Simulation summary

When AgGaSn$_3$ in C2/m, no. 12 is calculated with DFT-r2SCAN, the electrons per atom (filled shells, Sn 5s) is 1.6, the band centre from the Fermi level (filled shells, Sn 5s) is -6.85 eV, the electrons per atom (filled shells, Sn 5p) is 2.5 and the band centre from the Fermi level (filled shells, Sn 5p) is -3.09 eV.
When HfTi$_2$Ni$_4$Sb$_4$ in I$\bar{4}$2m, no. 121 is calculated with DFT-r2SCAN, the electrons per atom (filled shells, Sb 5s) is 1.6, the band centre from the valence band top (filled shells, Sb 5s) is -9.75 eV, the electrons per atom (filled shells, Sb 5p) is 3.8 and the band centre from the valence band top (filled shells, Sb 5p) is -3.14 eV.
We ran DFT-r2SCAN on Sr$_2$InSn$_3$ in Cm, no. 8 and found that its electrons per atom (filled shells, Sn 5p) is 3.0 and its band centre from the Fermi level (filled shells, Sn 5p) is -2.61 eV.
We ran DFT-r2SCAN on RhIrGa4 in I41/amd and found that its electrons per atom (filled shells, Ga 4p) is 1.9 and its band centre from the Fermi level (filled shells, Ga 4p) is -3.98 eV.
When ZnCo$_2$Se$_4$ in Fd$\bar{3}$m, no. 227 is calculated with DFT-r2SCAN, the electrons per atom (filled shells, Zn 3d) is 10, the band centre from the valence band top (filled shells, Zn 3d) is -7.31 eV, the electrons per atom (filled shells, Co 3d) is 7.7, the band centre from the valence band top (filled shells, Co 3d) is -1.77 eV, the electrons per atom (filled shells, Se 4p) is 4.6 and the band centre from the valence band top (filled shells, Se 4p) is -3.55 eV.
When LaAl$_5$ in P6/mmm, no. 191 is calculated with DFT-r2SCAN, the electrons per atom (filled shells, La 5d) is 2.3, the band centre from the Fermi level (filled shells, La 5d) is -2.42 eV, the electrons per atom (filled shells, La 4f) is 0.2, the band centre from the Fermi level (filled shells, La 4f) is -1.26 eV, the electrons per atom (filled shells, Al 3p) is 2.1 and the band centre from the Fermi level (filled shells, Al 3p) is -3.75 eV.
We ran DFT-r2SCAN on Y$_3$CoSn$_3$ in C2/m, no. 12 and found that its electrons per atom (filled shells, Y 4d) is 2.1, its band centre from the Fermi level (filled shells, Y 4d) is -1.91 eV, its electrons per atom (filled shells, Co 3d) is 7.8, its band centre from the Fermi level (filled shells, Co 3d) is -2.02 eV, its electrons per atom (filled shells, Sn 5s) is 1.4 and its band centre from the Fermi level (filled shells, Sn 5s) is -7.71 eV.
When HfTi2AuC in P4/mmm is calculated with DFT-r2SCAN, the electrons per atom (filled shells, Hf 5d) is 3.1, the band centre from the Fermi level (filled shells, Hf 5d) is -2.85 eV, the electrons per atom (filled shells, Ti 3d) is 2.8, the band centre from the Fermi level (filled shells, Ti 3d) is -2.12 eV, the electrons per atom (filled shells, Au 5d) is 9.5 and the band centre from the Fermi level (filled shells, Au 5d) is -5.09 eV.
When Rb2Sc2US6 in C2/m is calculated with r2SCAN+rVV10, the electrons per atom (filled shells, Rb 4p) is 6.0, the band centre from the valence band top (filled shells, Rb 4p) is -11.41 eV, the electrons per atom (filled shells, Sc 3d) is 1.6, the electrons per atom (filled shells, U 6d) is 2.4, the electrons per atom (filled shells, U 5f) is 2.9 and the band centre from the valence band top (filled shells, U 5f) is -0.74 eV.
When Ti$_3$MoPd$_2$ in Cmmm, no. 65 is calculated with DFT-r2SCAN, the electrons per atom (filled shells, Ti 3d) is 2.8, the band centre from the Fermi level (filled shells, Ti 3d) is -2.13 eV, the electrons per atom (filled shells, Mo 4d) is 5.6, the band centre from the Fermi level (filled shells, Mo 4d) is -2.00 eV, the electrons per atom (filled shells, Pd 4d) is 9.2 and the band centre from the Fermi level (filled shells, Pd 4d) is -4.16 eV.
We ran DFT-r2SCAN on TiAu$_6$In$_2$ in C2/m, no. 12 and found that its electrons per atom (filled shells, Ti 3d) is 2.8, its band centre from the Fermi level (filled shells, Ti 3d) is -2.15 eV, its electrons per atom (filled shells, Au 5d) is 9.7, its band centre from the Fermi level (filled shells, Au 5d) is -4.97 eV, its electrons per atom (filled shells, In 5s) is 1.3 and its band centre from the Fermi level (filled shells, In 5s) is -6.39 eV.
When Na$_2$Ca$_3$Si$_6$O$_{16}$ in P$\bar{1}$, no. 2 is calculated with DFT-r2SCAN, the electrons per atom (filled shells, Si 3p) is 0.9, the band centre from the valence band top (filled shells, Si 3p) is -4.39 eV, the electrons per atom (filled shells, O 2p) is 5.2 and the band centre from the valence band top (filled shells, O 2p) is -2.50 eV.
When Cu$_4$Zn$_2$Ge in Cmmm, no. 65 is calculated with DFT-r2SCAN, the electrons per atom (filled shells, Ge 4p) is 3.3 and the band centre from the Fermi level (filled shells, Ge 4p) is -4.15 eV.
We ran DFT-r2SCAN on TiFePtZn in F$\bar{4}$3m, no. 216 and found that its electrons per atom (filled shells, Zn 3d) is 9.9 and its band centre from the Fermi level (filled shells, Zn 3d) is -7.30 eV.
When Mg$_3$MnCo$_8$ in R3m, no. 160 is calculated with DFT-r2SCAN, the electrons per atom (filled shells, Mn 3d) is 5.7, the band centre from the Fermi level (filled shells, Mn 3d) is -2.65 eV, the electrons per atom (filled shells, Co 3d) is 7.8 and the band centre from the Fermi level (filled shells, Co 3d) is -2.81 eV.
When LaMg$_2$InSn in I4mm, no. 107 is calculated with DFT-r2SCAN, the electrons per atom (filled shells, La 5d) is 2.2, the band centre from the Fermi level (filled shells, La 5d) is -1.89 eV, the electrons per atom (filled shells, La 4f) is 0.1, the band centre from the Fermi level (filled shells, La 4f) is -1.33 eV, the electrons per atom (filled shells, In 5s) is 1.3 and the band centre from the Fermi level (filled shells, In 5s) is -6.02 eV.